K2CaH3F [Immm], +1% biaxial strain in the (001) plane, other dimensions held
functional: HSE06 hybrid DFT
remark: without LO-TO splitting
ω_max(Γ): 1201 cm⁻¹